DFT results

Ni2Co3In3 in P-62m by r2SCAN → density of states within about 0.2 eV of the Fermi level 0.513 states/eV per atom, spin polarisation near the Fermi level -29.08 %, largest spin moment on one atom 1.695 μB
KSrCrF6 in P-31c by r2SCAN+U → magnetisation 0.23 T